r²SCAN gives Mg4MnPd15 (P4/mmm) a unit cell volume of 302.6 Å³, a number of formula units Z of 1 and a volume per atom of 15.13 Å³.
r²SCAN gives Rb2CeUN4 (P2/m) a unit cell volume (Z = 1) of 147.8 Å³.